Computed values

Compound; Space group; Method; r2SCAN+U isobaric heat capacity at 300 K [J/(mol K)]
cubic NaNiBO3; P213; r²SCAN+U, quasi-harmonic to first order, at constant pressure, with the electrons' part, if any; 107.4